First-principles data

| Crystal | Space group | Functional | Result |
|---|---|---|---|
| HfNb2N3 | P4/mmm | PET-OMat-S (machine-learned potential) | conventional cell volume (Z = 2) 135.6 Å³ |
| Tl2GeBr3Cl2I | Cm | DFT-PBEsol | conventional cell volume (Z = 2) 529.5 Å³ |
| Ti4SiN2 | Cmcm | DFT-r2SCAN | unit cell volume 338.2 Å³; number of formula units Z 4 |
| Ca2Ru3B5 | C2 | DFT-PBE | cell volume 278.8 Å³; number of atoms in the cell 20 |
| Y4Co2Cu | Cm | DFT-r2SCAN | unit cell volume 656.6 Å³; number of atoms in the cell 28 |
| magnesium germanium nitride (MgGeN2) | R3m | DFT-PBE | volume of the unit cell (hexagonal axes) 149.0 Å³; number of formula units Z 3 |
| CsInRuH6 | P312 | DFT (LDA) | unit-cell volume (9 atoms) 124.0 Å³ |
| SnC7 | P-43m | GFN1-xTB (tight binding) | volume of the conventional unit cell 60.04 Å³; number of atoms in the cell 8 |